First-principles data

Within vdW-DF2, YCd4O(BO3)3 (#8) is found to have a unit cell volume (Z = 2) of 462.6 Å³.
Within EAM (force field), WPtAl (#129) is found to have a unit cell volume (Z = 2) of 95.97 Å³.